Calculated properties

Calculations on Mo4SeTe7 (P3m1) with DFT-LDA yield a unit cell volume (12 atoms) of 285.4 Å³.

Calculations on GaAlP2 (P-4m2) with PET-MAD-S 1.6 (machine-learned potential) yield a unit cell volume of 81.57 Å³, a number of formula units Z of 1 and a volume per atom of 20.39 Å³.

With AM05, we obtain for Ga3NP2 (#44) a unit cell volume (12 atoms) of 201.4 Å³.

With HISS, we obtain for In6P2As3Sb (#115) a unit cell volume (Z = 1) of 335.3 Å³ and a volume per atom of 27.94 Å³.

Calculations on ordered In0.125Ga0.625Al0.25As (#5) with HSE06 hybrid DFT yield a unit cell volume of 754.6 Å³ and a number of atoms in the cell of 32.

Calculations on B2 AgLi with PBE+D3(BJ) yield a unit cell volume of 29.44 Å³ and a number of formula units Z of 1.

Calculations on Ba2In3Ga4Sn (#115) with r2SCAN meta-GGA yield a unit cell volume of 265.7 Å³ and a number of atoms in the cell of 10.

With AM05, we obtain for ordered K0.5Rb0.5CdF3 (#225) a unit cell volume of 699.3 Å³, a number of atoms in the cell of 40 and a volume per atom of 17.48 Å³.

Calculations on WCl4 (#12) with vdW-DF-cx yield a unit cell volume (20 atoms) of 468.6 Å³ and a volume per atom of 23.43 Å³.

Calculations on Mo3Sb (#223) with DFT (PBE) yield a unit cell volume (Z = 2) of 133.8 Å³.

With MACE-MPA-0 (machine-learned potential), we obtain for Ca2CuGe2 (#12) a unit cell volume of 436.6 Å³, a number of atoms in the cell of 20 and a volume per atom of 21.83 Å³.

With PET-OMat-S (machine-learned potential), we obtain for cubic perovskite CsSrF3 a unit cell volume of 112.7 Å³, a number of formula units Z of 1 and a volume per atom of 22.54 Å³.

Calculations on HfO (Pm-3m) with r2SCAN meta-GGA yield a unit cell volume (Z = 3) of 82.32 Å³.

Calculations on LuTi3C3 (#9) with DFT (PBEsol) yield a unit cell volume of 346.5 Å³ and a number of atoms in the cell of 28.

With r2SCAN+rVV10, we obtain for CsCeNiS3 (#63) a unit cell volume (24 atoms) of 630.0 Å³.

Calculations on Nb3Ir (#223) with CHGNet 0.3.0 (machine-learned potential) yield a unit cell volume (8 atoms) of 139.0 Å³.

With AM05, we obtain for Sr2SiO4 (#11) a unit cell volume of 207.1 Å³ and a number of formula units Z of 2.

With r2SCAN+rVV10, we obtain for C22H36CoN6O12 (#2) a unit cell volume of 642.9 Å³, a number of formula units Z of 1 and a volume per atom of 8.350 Å³.

Calculations on BeCr2F7 (#15) with r2SCAN+U yield a unit cell volume (40 atoms) of 677.6 Å³.

Calculations on Y2TiFe6Os3B6 (#166) with r2SCAN meta-GGA yield a unit cell volume (hexagonal axes) of 1271 Å³ and a number of formula units Z of 6.

With rev-vdW-DF2, we obtain for Zr4NiPd3P4 (#42) a unit cell volume (Z = 4) of 896.7 Å³ and a volume per atom of 18.68 Å³.

Calculations on fersmite (CaNb2O6) with RPBE yield a unit cell volume (36 atoms) of 486.4 Å³.

Calculations on DyRh3PdPb (#160) with r2SCAN meta-GGA yield a unit cell volume (hexagonal axes) of 316.1 Å³ and a number of formula units Z of 3.

Calculations on InSe (#58) with PET-MAD-S 1.6 (machine-learned potential) yield a unit cell volume of 220.5 Å³ and a number of formula units Z of 4.

With vdW-DF2, we obtain for Rh8Cu (I4/mmm) a unit cell volume of 273.7 Å³ and a number of atoms in the cell of 18.

With r2SCAN+rVV10, we obtain for La4Bi2SbSe (#10) a unit cell volume of 271.0 Å³ and a number of formula units Z of 1.

With HSE06 hybrid DFT, we obtain for BiAlPAs (#115) a unit cell volume of 219.7 Å³ and a number of atoms in the cell of 8.

With PET-MAD-S 1.6 (machine-learned potential), we obtain for Cu5Al4 (#139) a unit cell volume (Z = 2) of 233.7 Å³.

Calculations on MgCd2HgS4 (#156) with PET-OMat-S (machine-learned potential) yield a unit cell volume of 204.7 Å³ and a number of formula units Z of 1.

Calculations on ScB3N4 (#187) with rVV10 yield a unit cell volume of 91.26 Å³ and a number of atoms in the cell of 8.

With PET-OMAD-S (machine-learned potential), we obtain for YCo2Ge2 (#139) a unit cell volume (10 atoms) of 152.2 Å³ and a volume per atom of 15.22 Å³.

With r2SCAN meta-GGA, we obtain for HgAsP (#160) a unit cell volume (hexagonal axes) of 234.9 Å³ and a number of formula units Z of 3.